| Formula | Space group | Method | States at the Fermi level per eV per atom of its element (Ni 3d) | States at the Fermi level per eV per atom of its element (Al 3p) | States at the Fermi level per eV per atom of its element (Si 3p) |
|---|---|---|---|---|---|
| Ni<sub>2</sub>Al<sub>2</sub>Si | Pmmn, orthorhombic | r²SCAN | 0.30 | 0.21 | 0.25 |